crystal & method & remark & result \\
\hline
bismuth silicon zinc oxide glass (Si/(Bi+Si+Zn) = 0.31, Zn/(Bi+Si+Zn) = 0.12) & r2SCAN with HSE06's shift & a learned potential made the glass & theoretical Tauc gap 3.696 eV; refractive index at 633 nm 2.121 \\
tin silicon magnesium oxide glass (Si/(Sn+Si+Mg) = 0.2, Mg/(Sn+Si+Mg) = 0.13) & r2SCAN with HSE06's shift & a learned potential made the glass & theoretical Tauc gap 2.876 eV; refractive index at 633 nm 1.898 \\
aluminum tellurium oxide glass (Te/(Al+Te) = 0.25) & r2SCAN with HSE06's shift & a learned potential made the glass & theoretical Tauc gap 4.185 eV; refractive index at 633 nm 1.837 \\
Te-Ge-Se glass (34 at.% Ge and 24 at.% Se, balance Te) & r2SCAN with HSE06's shift & a learned potential made the glass; this method failed a lab check: Tauc gap, between like materials & theoretical Tauc gap 0.718 eV \\
Ge-Se-In glass (37 at.% Se and 14 at.% In, balance Ge) & r2SCAN with HSE06's shift & a learned potential made the glass; this method failed a lab check: Tauc gap, between like materials & theoretical Tauc gap 0.532 eV \\
Se-S-Ge glass (16 at.% S and 9 at.% Ge, balance Se) & r2SCAN with HSE06's shift & a learned potential made the glass; this method failed a lab check: Tauc gap, between like materials & theoretical Tauc gap 1.718 eV \\
amorphous Ga50Sn50 oxide & r2SCAN with HSE06's shift & a learned potential made the glass & theoretical Tauc gap 2.586 eV; refractive index at 633 nm 2.005 \\
Se-Si-In-As glass (19 at.% Si, 14 at.% In and 7 at.% As, balance Se) & r2SCAN with HSE06's shift & a learned potential made the glass; this method failed a lab check: Tauc gap, between like materials & theoretical Tauc gap 1.851 eV \\
amorphous Al61Hf20Zr10Sr9 oxide & r2SCAN with HSE06's shift & a learned potential made the glass & theoretical Tauc gap 5.630 eV; refractive index at 633 nm 1.841 \\
amorphous Si51Mg20B19Al10 oxynitride with 48% N & r2SCAN with HSE06's shift & a learned potential made the glass & theoretical Tauc gap 4.996 eV; refractive index at 633 nm 1.794 \\
hafnium lutetium oxide glass (Lu/(Hf+Lu) = 0.48) & r2SCAN with HSE06's shift & a learned potential made the glass & theoretical Tauc gap 5.464 eV; refractive index at 633 nm 2.033 \\
amorphous Si60B40 oxynitride with 39% N & r2SCAN with HSE06's shift & a learned potential made the glass & theoretical Tauc gap 5.217 eV; refractive index at 633 nm 1.658 \\
amorphous Hf49Si26La25 oxide & r2SCAN with HSE06's shift & a learned potential made the glass & theoretical Tauc gap 5.788 eV; refractive index at 633 nm 1.928 \\
AlBSiON glass (26.8 at.% Al, 14.5 at.% B, 2.6 at.% Si, 34.2 at.% O and 21.9 at.% N) & r2SCAN with HSE06's shift & a learned potential made the glass & theoretical Tauc gap 4.811 eV; refractive index at 633 nm 1.776 \\
titanium barium oxide glass (Ti0.81Ba0.19O1.81) & r2SCAN with HSE06's shift & a learned potential made the glass & theoretical Tauc gap 4.29 eV; refractive index at 633 nm 2.211 \\
amorphous Al66Si28Hf6 oxynitride with 26% N & r2SCAN with HSE06's shift & a learned potential made the glass & theoretical Tauc gap 4.903 eV; refractive index at 633 nm 1.779 \\